We ran r2SCAN on HfFeCoB2 [I-4m2] and found that its Hf 5d projected DOS at the Fermi level (states/eV per Hf atom) is 0.42, its Fe 3d projected DOS at the Fermi level (states/eV per Fe atom) is 0.92, its Co 3d projected DOS at the Fermi level (states/eV per Co atom) is 0.76 and its B 2p projected DOS at the Fermi level (states/eV per B atom) is 0.17.
We ran r2SCAN on Zr<sub>4</sub>RhGe [I422, tetragonal] and found that its Zr 4d projected DOS at the Fermi level (states/eV per Zr atom) is 0.92, its Rh 4d projected DOS at the Fermi level (states/eV per Rh atom) is 0.45, its Ge 4s projected DOS at the Fermi level (states/eV per Ge atom) is 0.015 and its Ge 4p projected DOS at the Fermi level (states/eV per Ge atom) is 0.17.
When HfTiMoRh [P4mm] is calculated with r2SCAN, the Hf 5d projected DOS at the Fermi level (states/eV per Hf atom) is 0.43, the Ti 3d projected DOS at the Fermi level (states/eV per Ti atom) is 0.67, the Mo 4d projected DOS at the Fermi level (states/eV per Mo atom) is 1.12 and the Rh 4d projected DOS at the Fermi level (states/eV per Rh atom) is 0.49.
When CsGa<sub>2</sub>Bi<sub>2</sub> [I4/mmm, tetragonal] is calculated with r²SCAN+rVV10, the Ga 4s projected DOS at the Fermi level (states/eV per Ga atom) is 0.12, the Ga 4p projected DOS at the Fermi level (states/eV per Ga atom) is 0.091, the Bi 6s projected DOS at the Fermi level (states/eV per Bi atom) is 0.005 and the Bi 6p projected DOS at the Fermi level (states/eV per Bi atom) is 0.095.
We ran r2SCAN on TiPd<sub>4</sub>Au<sub>5</sub> [P-1, triclinic] and found that its Ti 3d projected DOS at the Fermi level (states/eV per Ti atom) is 1.72, its Pd 4d projected DOS at the Fermi level (states/eV per Pd atom) is 0.28 and its Au 5d projected DOS at the Fermi level (states/eV per Au atom) is 0.13.
We ran r2SCAN on Ba3Zn2In2Ge4 [P-3m1] and found that its Ba 5d projected DOS at the Fermi level (states/eV per Ba atom) is 0.13, its Zn 3d projected DOS at the Fermi level (states/eV per Zn atom) is 0.002, its In 5s projected DOS at the Fermi level (states/eV per In atom) is 0.024, its In 5p projected DOS at the Fermi level (states/eV per In atom) is 0.013, its Ge 4s projected DOS at the Fermi level (states/eV per Ge atom) is 0.004 and its Ge 4p projected DOS at the Fermi level (states/eV per Ge atom) is 0.058.
We ran r2SCAN on YRhPdAu [Pmmm, orthorhombic] and found that its Y 4d projected DOS at the Fermi level (states/eV per Y atom) is 0.32, its Rh 4d projected DOS at the Fermi level (states/eV per Rh atom) is 0.94, its Pd 4d projected DOS at the Fermi level (states/eV per Pd atom) is 0.23 and its Au 5d projected DOS at the Fermi level (states/eV per Au atom) is 0.12.
When Ta<sub>2</sub>Ni<sub>3</sub>Si Laves phase is calculated with r2SCAN, the Ta 5d projected DOS at the Fermi level (states/eV per Ta atom) is 0.82, the Ni 3d projected DOS at the Fermi level (states/eV per Ni atom) is 0.40 and the Si 3p projected DOS at the Fermi level (states/eV per Si atom) is 0.16.
We ran r2SCAN on Ca<sub>2</sub>Zn<sub>5</sub>Al<sub>3</sub> [P-4m2, tetragonal] and found that its Ca 3d projected DOS at the Fermi level (states/eV per Ca atom) is 0.52, its Zn 3d projected DOS at the Fermi level (states/eV per Zn atom) is 0.010 and its Al 3p projected DOS at the Fermi level (states/eV per Al atom) is 0.39.
When AuSn<sub>2</sub> [I4/mcm, tetragonal] is calculated with r2SCAN, the Au 5d projected DOS at the Fermi level (states/eV per Au atom) is 0.081, the Sn 5s projected DOS at the Fermi level (states/eV per Sn atom) is 0.076 and the Sn 5p projected DOS at the Fermi level (states/eV per Sn atom) is 0.34.
We ran r2SCAN on Pt<sub>5</sub>AuZn<sub>4</sub> [P4/mmm, tetragonal] and found that its Pt 5d projected DOS at the Fermi level (states/eV per Pt atom) is 0.23, its Au 5d projected DOS at the Fermi level (states/eV per Au atom) is 0.18 and its Zn 3d projected DOS at the Fermi level (states/eV per Zn atom) is 0.009.
We ran r²SCAN+rVV10 on PaHCl<sub>2</sub> [P6<sub>3</sub>/mmc, hexagonal] and found that its Pa 6d projected DOS at the Fermi level (states/eV per Pa atom) is 0.051, its Pa 5f projected DOS at the Fermi level (states/eV per Pa atom) is 0.089, its H 1s projected DOS at the Fermi level (states/eV per H atom) is 0.00 and its Cl 3p projected DOS at the Fermi level (states/eV per Cl atom) is 0.002.
When FePd<sub>8</sub>Au<sub>2</sub> [C2/m, monoclinic] is calculated with r2SCAN, the Fe 3d projected DOS at the Fermi level (states/eV per Fe atom) is 0.35, the Pd 4d projected DOS at the Fermi level (states/eV per Pd atom) is 0.78 and the Au 5d projected DOS at the Fermi level (states/eV per Au atom) is 0.20.
When SrPt<sub>3</sub> [R-3m, rhombohedral] is calculated with r2SCAN, the Sr 4d projected DOS at the Fermi level (states/eV per Sr atom) is 0.12 and the Pt 5d projected DOS at the Fermi level (states/eV per Pt atom) is 0.58.
When Ti5Co4Ag [P4/mmm] is calculated with r2SCAN, the Ti 3d projected DOS at the Fermi level (states/eV per Ti atom) is 0.85, the Co 3d projected DOS at the Fermi level (states/eV per Co atom) is 0.20 and the Ag 4d projected DOS at the Fermi level (states/eV per Ag atom) is 0.067.
We ran r²SCAN+rVV10 on TiNiBi [Pmma, orthorhombic] and found that its Ti 3d projected DOS at the Fermi level (states/eV per Ti atom) is 0.79, its Ni 3d projected DOS at the Fermi level (states/eV per Ni atom) is 0.32, its Bi 6s projected DOS at the Fermi level (states/eV per Bi atom) is 0.033 and its Bi 6p projected DOS at the Fermi level (states/eV per Bi atom) is 0.40.
When SrGa [Cmcm, orthorhombic] is calculated with r2SCAN, the Sr 4d projected DOS at the Fermi level (states/eV per Sr atom) is 0.68, the Ga 4s projected DOS at the Fermi level (states/eV per Ga atom) is 0.025 and the Ga 4p projected DOS at the Fermi level (states/eV per Ga atom) is 0.94.
When Y<sub>2</sub>Pt<sub>2</sub>Si<sub>3</sub> [Cmcm, orthorhombic] is calculated with r2SCAN, the Y 4d projected DOS at the Fermi level (states/eV per Y atom) is 0.46, the Pt 5d projected DOS at the Fermi level (states/eV per Pt atom) is 0.28 and the Si 3p projected DOS at the Fermi level (states/eV per Si atom) is 0.23.
When Mg<sub>3</sub>Ag<sub>2</sub>Zn [P4/mmm, tetragonal] is calculated with r2SCAN, the Ag 4d projected DOS at the Fermi level (states/eV per Ag atom) is 0.026 and the Zn 3d projected DOS at the Fermi level (states/eV per Zn atom) is 0.004.
When Pd<sub>3</sub>AuGa<sub>2</sub> [Ibam, orthorhombic] is calculated with r2SCAN, the Pd 4d projected DOS at the Fermi level (states/eV per Pd atom) is 0.16, the Au 5d projected DOS at the Fermi level (states/eV per Au atom) is 0.068, the Ga 4s projected DOS at the Fermi level (states/eV per Ga atom) is 0.10 and the Ga 4p projected DOS at the Fermi level (states/eV per Ga atom) is 0.28.
We ran r2SCAN on HfTi2Ni2Pd2As4 [Pm] and found that its Hf 5d projected DOS at the Fermi level (states/eV per Hf atom) is 0.12, its Ti 3d projected DOS at the Fermi level (states/eV per Ti atom) is 0.30, its Ni 3d projected DOS at the Fermi level (states/eV per Ni atom) is 0.13, its Pd 4d projected DOS at the Fermi level (states/eV per Pd atom) is 0.065, its As 4s projected DOS at the Fermi level (states/eV per As atom) is 0.003 and its As 4p projected DOS at the Fermi level (states/eV per As atom) is 0.057.
We ran r2SCAN on Ba<sub>2</sub>Au<sub>2</sub>In [P4/mbm, tetragonal] and found that its Ba 5d projected DOS at the Fermi level (states/eV per Ba atom) is 0.69, its Au 5d projected DOS at the Fermi level (states/eV per Au atom) is 0.050, its In 5s projected DOS at the Fermi level (states/eV per In atom) is 0.042 and its In 5p projected DOS at the Fermi level (states/eV per In atom) is 1.19.
We ran r2SCAN on BaPtIn<sub>3</sub> [I4mm, tetragonal] and found that its Ba 5d projected DOS at the Fermi level (states/eV per Ba atom) is 0.54, its Pt 5d projected DOS at the Fermi level (states/eV per Pt atom) is 0.29, its In 5s projected DOS at the Fermi level (states/eV per In atom) is 0.061 and its In 5p projected DOS at the Fermi level (states/eV per In atom) is 0.43.
When L21 Pd<sub>2</sub>ZrIn is calculated with r2SCAN, the Pd 4d projected DOS at the Fermi level (states/eV per Pd atom) is 0.36, the Zr 4d projected DOS at the Fermi level (states/eV per Zr atom) is 1.19, the In 5s projected DOS at the Fermi level (states/eV per In atom) is 0.029 and the In 5p projected DOS at the Fermi level (states/eV per In atom) is 0.49.